{"compound": "Ba2FeAgO6", "space_group": "Fm-3m, no. 225", "method": "PBEsol+SOC", "remark": "not the ground state", "magnetic moment [μB per formula unit]": 3.33}
{"compound": "MnSnO4", "space_group": "P2/c, no. 13", "method": "r²SCAN+U", "net magnetic moment [μB per formula unit]": 0.00}
{"compound": "KGeCl3 (potassium germanium trichloride)", "space_group": "Pna2_1, no. 33", "method": "r²SCAN+rVV10", "magnetic moment per formula unit [μB]": 0.00}
{"compound": "KZnP", "space_group": "P6_3/mmc, no. 194", "method": "DFT-HSE06", "magnetic moment per formula unit [μB]": 0.00}
{"compound": "Au3Tl3As2", "space_group": "R-3m, no. 166", "method": "r²SCAN+rVV10", "net moment [μB/formula unit]": 0.00}
{"compound": "Cr7Ge", "space_group": "I4/mmm, no. 139", "method": "DFT-r2SCAN", "total magnetic moment [μB/formula unit]": 2.01}
{"compound": "Fe4GaB4", "space_group": "P-4m2, no. 115", "method": "DFT-r2SCAN", "net moment [μB/formula unit]": 7.48}
{"compound": "Hf2TiS6", "space_group": "C2/m", "method": "rev-vdW-DF2", "magnetic moment per formula unit [μB]": 0.00}
{"compound": "FePd (iron palladium)", "space_group": "I4_1/amd, no. 141", "method": "DFT-r2SCAN", "total spin moment per formula unit [μB]": 3.5}
{"compound": "KFeF4", "space_group": "Cmcm", "method": "r²SCAN+U", "net magnetic moment [μB/formula unit]": 0.00}
{"compound": "LiLa2FeO6", "space_group": "R-3, no. 148", "method": "r²SCAN+U", "magnetic moment [μB/formula unit]": 0.00}
{"compound": "Co7GeB16O32", "space_group": "C2, no. 5", "method": "r²SCAN+U", "magnetic moment [μB per formula unit]": 3.00}
{"compound": "FeRh2Zn", "space_group": "P4/mmm, no. 123", "method": "SCAN+rVV10", "net magnetic moment [μB per formula unit]": 4.57}
{"compound": "In5S7", "space_group": "C2/m, no. 12", "method": "DFT-r2SCAN", "total magnetic moment per formula unit [μB]": 0.00}
{"compound": "Ti2WNi", "space_group": "Fm-3m, no. 225", "method": "DFT-r2SCAN", "net moment [μB/formula unit]": 0.00}
{"compound": "KFe2IO6", "space_group": "R3, no. 146", "method": "MVS", "magnetic moment [μB per formula unit]": 0.00}
{"compound": "K2LiMn3F12", "space_group": "C2/m, no. 12", "method": "PBE+U", "remark": "another spin order may be lower", "magnetic moment [μB per formula unit]": 4.00}
{"compound": "FrH (francium hydride)", "space_group": "Pm-3m, no. 221", "method": "r²SCAN+rVV10", "magnetic moment [μB/formula unit]": 0.00}
{"compound": "Ba8Bi2O11", "space_group": "Cm, no. 8", "method": "DFT-r2SCAN", "total magnetic moment [μB/formula unit]": 0.00}
{"compound": "Zr5Sn5O14", "space_group": "P1, no. 1", "method": "r²SCAN+U+rVV10", "magnetic moment [μB per formula unit]": 0.00}
{"compound": "MnFe2PtCo2", "space_group": "P4mm", "method": "DFT-r2SCAN", "remark": "doubtful: it relaxed to a cell whose proportions differ from the given one's by over 8%", "magnetic moment [μB/formula unit]": 0.00}
{"compound": "GdMg4Pd3Ag2", "space_group": "P2/m, no. 10", "method": "DFT-r2SCAN", "magnetic moment [μB/formula unit]": 0.00}
{"compound": "FePt2Co", "space_group": "P4/mmm, no. 123", "method": "revTPSS", "net magnetic moment per f.u. [μB]": 5.62}
{"compound": "CoNiCl6", "space_group": "P-31m, no. 162", "method": "r²SCAN+rVV10", "remark": "another spin order may be lower", "net magnetic moment per f.u. [μB]": 1.00}